According to r²SCAN+rVV10 shifted to the HSE06 gap, rhombohedral CaZnPI in R-3m has a refractive index at long wavelengths of 2.53, an electronic permittivity of 6.40, a refractive index at 589 nm of 2.74, a birefringence at long wavelengths of 0.083, a birefringence at 589 nm of 0.153 and an onset of direct absorption at 1 per μm of 2.60 eV. According to r²SCAN+rVV10 shifted to the HSE06 gap, triclinic TlHgF6 in P-1 has a refractive index at long wavelengths of 1.91, an electronic permittivity of 3.64, a refractive index at 589 nm of 2.40, a birefringence at long wavelengths of 0.347, a birefringence at 589 nm of 1.284 and an onset of direct absorption at 1 per μm of 2.02 eV. According to r²SCAN+rVV10 shifted to the HSE06 gap, RbLuGeSe3 in P21/m has a refractive index at long wavelengths of 2.62, an electronic permittivity of 6.88, a refractive index at 589 nm of 3.19, a birefringence at long wavelengths of 0.512, a birefringence at 589 nm of 1.607 and an onset of direct absorption at 1 per μm of 1.68 eV. According to r²SCAN+U shifted to the HSE06 gap, monoclinic Na2CoTeO6 in Cc has a refractive index at long wavelengths of 2.06, an electronic permittivity of 4.23, a refractive index at 589 nm of 2.16, a birefringence at long wavelengths of 0.200, a birefringence at 589 nm of 0.257 and a Abbe number of 12. At the r²SCAN shifted to the HSE06 gap level, triclinic Ca4Ti3SnSi4O20 in P-1 shows a refractive index at long wavelengths of 1.88, an electronic permittivity of 3.53, a refractive index at 589 nm of 1.92, a birefringence at long wavelengths of 0.117, a birefringence at 589 nm of 0.132 and a Abbe number of 33. According to r²SCAN shifted to the HSE06 gap, rhombohedral Ag6MgF8 in R-3 has a refractive index at long wavelengths of 1.82, an electronic permittivity of 3.31, a refractive index at 589 nm of 1.87, a birefringence at long wavelengths of 0.050, a birefringence at 589 nm of 0.059 and an onset of direct absorption at 1 per μm of 2.72 eV. At the r²SCAN+rVV10 shifted to the HSE06 gap level, monoclinic K5InBr6 in C2/m shows a refractive index at long wavelengths of 1.74, an electronic permittivity of 3.02, a refractive index at 589 nm of 1.79, a birefringence at long wavelengths of 0.000, a birefringence at 589 nm of 0.000 and a Abbe number of 21. According to r²SCAN shifted to the HSE06 gap, orthorhombic AgScPaS4 in Imma has a refractive index at long wavelengths of 2.49, an electronic permittivity of 6.18, a refractive index at 589 nm of 2.49, a birefringence at long wavelengths of 0.085, a birefringence at 589 nm of 0.282 and an onset of direct absorption at 1 per μm of 1.61 eV. According to r²SCAN shifted to the HSE06 gap, orthorhombic Li3GaP2 in Ibam has a refractive index at long wavelengths of 2.83, an electronic permittivity of 8.01, a refractive index at 589 nm of 3.17, a birefringence at long wavelengths of 0.297, a birefringence at 589 nm of 0.392 and an onset of direct absorption at 1 per μm of 2.37 eV. At the r²SCAN+U shifted to the HSE06 gap level, KBaFeO3 in Cmce shows a refractive index at long wavelengths of 1.83, an electronic permittivity of 3.36, a refractive index at 589 nm of 1.88, a birefringence at long wavelengths of 0.041, a birefringence at 589 nm of 0.046 and a Abbe number of 27. According to r²SCAN shifted to the HSE06 gap, Li2ZnSiO4 in Pmn21 has a refractive index at long wavelengths of 1.66, an electronic permittivity of 2.74, a refractive index at 589 nm of 1.67, a birefringence at long wavelengths of 0.021, a birefringence at 589 nm of 0.023 and a Abbe number of 63. At the r²SCAN+rVV10 shifted to the HSE06 gap level, tetragonal CsMnP in P4/nmm shows a refractive index at long wavelengths of 2.78, an electronic permittivity of 7.72, a refractive index at 589 nm of 3.29, a birefringence at long wavelengths of 0.234, a birefringence at 589 nm of 0.269 and an onset of direct absorption at 1 per μm of 1.60 eV. According to r²SCAN+rVV10 shifted to the HSE06 gap, monoclinic Cs3Ce2YS6 in C2/m has a refractive index at long wavelengths of 2.01, an electronic permittivity of 4.05, a refractive index at 589 nm of 2.07, a birefringence at long wavelengths of 0.060, a birefringence at 589 nm of 0.071 and a Abbe number of 23. At the r²SCAN shifted to the HSE06 gap level, orthorhombic CuGeON in Pmc21 shows a refractive index at long wavelengths of 2.16, an electronic permittivity of 4.68, a refractive index at 589 nm of 2.27, a birefringence at long wavelengths of 0.214, a birefringence at 589 nm of 0.302 and an onset of direct absorption at 1 per μm of 3.16 eV. At the r²SCAN shifted to the HSE06 gap level, rhombohedral Rb2TlScF6 in R-3 shows a refractive index at long wavelengths of 1.56, an electronic permittivity of 2.45, a refractive index at 589 nm of 1.58, a birefringence at long wavelengths of 0.002, a birefringence at 589 nm of 0.004 and a Abbe number of 45. At the r²SCAN+rVV10 shifted to the HSE06 gap level, triclinic La4PtBr5 in P-1 shows a refractive index at long wavelengths of 4.61, an electronic permittivity of 21.2, a refractive index at 589 nm of 1.62, a birefringence at long wavelengths of 3.273, a birefringence at 589 nm of 0.330 and an onset of direct absorption at 1 per μm of 0.42 eV. At the r²SCAN shifted to the HSE06 gap+SOC level, FrBi2F7 in Cmmm shows a refractive index at long wavelengths of 1.73, an electronic permittivity of 2.99, a refractive index at 589 nm of 1.77, a birefringence at long wavelengths of 0.061, a birefringence at 589 nm of 0.089 and a Abbe number of 21. According to r²SCAN+rVV10 shifted to the HSE06 gap, monoclinic Hg3(SeO4)(TeO3)2 in P21 has a refractive index at long wavelengths of 2.11, an electronic permittivity of 4.47, a refractive index at 589 nm of 2.19, a birefringence at long wavelengths of 0.122, a birefringence at 589 nm of 0.134 and a Abbe number of 19. According to r²SCAN+rVV10 shifted to the HSE06 gap, orthorhombic Ba11InSb9 in Iba2 has a refractive index at long wavelengths of 3.27, an electronic permittivity of 10.7, a refractive index at 589 nm of 3.91, a birefringence at long wavelengths of 0.074, a birefringence at 589 nm of 0.431 and an onset of direct absorption at 1 per μm of 1.40 eV. At the r²SCAN shifted to the HSE06 gap level, orthorhombic lanthanum zirconate in Cmc21 shows a refractive index at long wavelengths of 2.02, an electronic permittivity of 4.10, a refractive index at 589 nm of 2.06, a birefringence at long wavelengths of 0.025, a birefringence at 589 nm of 0.027 and a Abbe number of 38. According to r²SCAN shifted to the HSE06 gap, trigonal RbBiZnF6 in P-31c has a refractive index at long wavelengths of 1.52, an electronic permittivity of 2.31, a refractive index at 589 nm of 1.54, a birefringence at long wavelengths of 0.040, a birefringence at 589 nm of 0.042 and a Abbe number of 44. At the r²SCAN+rVV10 shifted to the HSE06 gap level, orthorhombic Na3LiAt4 in Cmmm shows a refractive index at long wavelengths of 2.03, an electronic permittivity of 4.10, a refractive index at 589 nm of 2.11, a birefringence at long wavelengths of 0.000, a birefringence at 589 nm of 0.001 and a Abbe number of 17. At the r²SCAN+rVV10 shifted to the HSE06 gap level, Ba2PmPaS6 in P21/c shows a refractive index at long wavelengths of 2.37, an electronic permittivity of 5.62, a refractive index at 589 nm of 2.53, a birefringence at long wavelengths of 0.016, a birefringence at 589 nm of 0.020 and a Abbe number of 10. At the r²SCAN+rVV10 shifted to the HSE06 gap level, trigonal NaSrBiCl6 in P-31c shows a refractive index at long wavelengths of 1.83, an electronic permittivity of 3.37, a refractive index at 589 nm of 1.88, a birefringence at long wavelengths of 0.037, a birefringence at 589 nm of 0.039 and a Abbe number of 24.